First-principles data

According to r2SCAN+rVV10, KGeBrF$_2$ (space group P2$_1$/m, #11) has a dimensionless Fröhlich parameter α (electrons) of 5.45, a large-polaron binding energy E$_p$ (electrons) of 166.9 meV, a Fröhlich polaron coupling constant α$_h$ of valence-band holes of 6.43, a mode-averaged longitudinal polar-optical phonon energy of 28 meV and a zero-frequency permittivity ε(0) used in polaron modelling of 6.8.